Calculated properties

| Crystal | Space group | Method | Result |
|---|---|---|---|
| HfSiC2 | P-4m2 | PBEsol | unit cell volume 51.71 Å³; number of atoms in the cell 4 |
| W5Nb3 | Cmmm | HISS | unit cell volume (16 atoms) 261.2 Å³; volume per atom 16.33 Å³ |
| Sc3IrRuTl | I4/mmm | SG4 | unit cell volume (24 atoms) 436.8 Å³ |
| RuGeO4 | Cmmm | SevenNet-l3i5 (machine-learned potential) | unit cell volume (Z = 2) 124.6 Å³ |
| Cu4AgNi | R-3m | PBEsol | unit cell volume (hexagonal axes, 18 atoms) 260.6 Å³ |
| InGa2B2N5 | I-4m2 | PBE+D3(BJ) | unit cell volume 194.7 Å³; number of formula units Z 2 |
| InBa2GeTe5 | Cmc2_1 | r²SCAN+rVV10 | unit cell volume 1264 Å³; number of formula units Z 4; volume per atom 35.12 Å³ |
| Pt3V2 | I4/mmm | r2SCAN | unit cell volume (Z = 2) 144.1 Å³ |